Simulation summary

Compound, Symmetry, Method, Result
ZnSr2Te3, "Pnma, orthorhombic", r²SCAN+rVV10, zinc electric field gradient (Vzz) -1.48 ×10²¹ V/m²; ηQ(Zn) 0.43; absolute value of the nuclear quadrupole coupling constant of zinc 4.36 MHz; highest nuclear quadrupole resonance frequency of zinc 1.26 MHz
doubly ordered perovskite WNiHoNaO6, -, r²SCAN+U, sodium electric field gradient (Vzz) -0.72 ×10²¹ V/m²; ηQ(Na) 0.73; absolute value of the nuclear quadrupole coupling constant of sodium 1.82 MHz; highest nuclear quadrupole resonance frequency of sodium 0.988 MHz; nickel electric field gradient (Vzz) -1.05 ×10²¹ V/m²; ηQ(Ni) 0.61
Y8RhPd2, C2/m, r2SCAN, rhodium electric field gradient (Vzz) -4.48 ×10²¹ V/m²; ηQ(Rh) 0.42; palladium electric field gradient (Vzz) -8.88 ×10²¹ V/m²; ηQ(Pd) 0.50; absolute value of the nuclear quadrupole coupling constant of palladium 142 MHz; highest nuclear quadrupole resonance frequency of palladium 40.7 MHz
ScBaGe, "P4/nmm, tetragonal", r²SCAN+rVV10, barium electric field gradient (Vzz) 2.08 ×10²¹ V/m²; ηQ(Ba) 0.00; absolute value of the nuclear quadrupole coupling constant of barium 11.9 MHz; highest nuclear quadrupole resonance frequency of barium 5.93 MHz; scandium electric field gradient (Vzz) 4.09 ×10²¹ V/m²; ηQ(Sc) 0.00
Al4NiEuSi2, "P4/mmm, tetragonal", r2SCAN, europium electric field gradient (Vzz) 5.97 ×10²¹ V/m²; ηQ(Eu) 0.00; absolute value of the nuclear quadrupole coupling constant of europium 130 MHz; highest nuclear quadrupole resonance frequency of europium 39.1 MHz; nickel electric field gradient (Vzz) 0.74 ×10²¹ V/m²; ηQ(Ni) 0.00
HgNa3Cs, "P21/m, monoclinic", r2SCAN, cesium electric field gradient (Vzz) -3.97 ×10²¹ V/m²; ηQ(Cs) 0.19; absolute value of the nuclear quadrupole coupling constant of cesium 0.329 MHz; highest nuclear quadrupole resonance frequency of cesium 0.070 MHz
TcBa2F8, "C2/m, monoclinic", r2SCAN, barium electric field gradient (Vzz) 13.6 ×10²¹ V/m²; ηQ(Ba) 0.19; absolute value of the nuclear quadrupole coupling constant of barium 77.7 MHz; highest nuclear quadrupole resonance frequency of barium 39.1 MHz; technetium electric field gradient (Vzz) -6.87 ×10²¹ V/m²; ηQ(Tc) 0.30
K2Co(CO3)2·4H2O, "P21/c, monoclinic", r²SCAN+U+rVV10, potassium electric field gradient (Vzz) 1.74 ×10²¹ V/m²; ηQ(K) 0.11; absolute value of the nuclear quadrupole coupling constant of potassium 2.53 MHz; highest nuclear quadrupole resonance frequency of potassium 1.27 MHz; cobalt electric field gradient (Vzz) 10.0 ×10²¹ V/m²; ηQ(Co) 0.85
Bi3Mn4O12(NO3), P312, r²SCAN+U+rVV10, nitrogen electric field gradient (Vzz) -0.132 ×10²¹ V/m²; ηQ(N) 0.07; absolute value of the nuclear quadrupole coupling constant of nitrogen 0.065 MHz; highest nuclear quadrupole resonance frequency of nitrogen 0.050 MHz
CuRhNi2, "P4/mmm, tetragonal", r2SCAN, copper electric field gradient (Vzz) 0.72 ×10²¹ V/m²; ηQ(Cu) 0.00; absolute value of the nuclear quadrupole coupling constant of copper 3.83 MHz; highest nuclear quadrupole resonance frequency of copper 1.92 MHz
PtRhY, "Imma, orthorhombic", r2SCAN, yttrium electric field gradient (Vzz) -0.23 ×10²¹ V/m²; rhodium electric field gradient (Vzz) -6.90 ×10²¹ V/m²; ηQ(Rh) 0.24
NiTi2P5, "Pnma, orthorhombic", r2SCAN, nickel electric field gradient (Vzz) -4.03 ×10²¹ V/m²; ηQ(Ni) 0.15; absolute value of the nuclear quadrupole coupling constant of nickel 15.8 MHz; highest nuclear quadrupole resonance frequency of nickel 7.93 MHz
Na2HF, "R-3m, rhombohedral", r2SCAN, sodium electric field gradient (Vzz) 0.015 ×10²¹ V/m²; ηQ(Na) 0.00; absolute value of the nuclear quadrupole coupling constant of sodium 0.038 MHz; highest nuclear quadrupole resonance frequency of sodium 0.019 MHz; hydrogen electric field gradient (Vzz) 0.018 ×10²¹ V/m²; ηQ(H) 0.00
Pt2BaS4, "P21/m, monoclinic", r2SCAN, barium electric field gradient (Vzz) -4.09 ×10²¹ V/m²; ηQ(Ba) 0.26; absolute value of the nuclear quadrupole coupling constant of barium 23.3 MHz; highest nuclear quadrupole resonance frequency of barium 11.8 MHz
AuRh2La2, "P4/mbm, tetragonal", r2SCAN, lanthanum electric field gradient (Vzz) -9.93 ×10²¹ V/m²; absolute value of the nuclear quadrupole coupling constant of lanthanum 49.5 MHz; highest nuclear quadrupole resonance frequency of lanthanum 9.81 MHz; rhodium electric field gradient (Vzz) 12.8 ×10²¹ V/m²; ηQ(Rh) 0.29
Nd3CuSiS7, P63, r2SCAN, copper electric field gradient (Vzz) 8.36 ×10²¹ V/m²; ηQ(Cu) 0.00; absolute value of the nuclear quadrupole coupling constant of copper 44.5 MHz; highest nuclear quadrupole resonance frequency of copper 22.2 MHz; silicon electric field gradient (Vzz) -0.93 ×10²¹ V/m²; ηQ(Si) 0.00